Computed values

Within r2SCAN meta-GGA, TiIrO4 [P2/c] is found to have an energy of formation of -2.02 eV per atom.